Simulation summary

* Zn27Ir18Ru19Mo16(100) slab in Amm2: RPBE adsorption energy of atomic carbon at the GGA-RPBE level 3.06 eV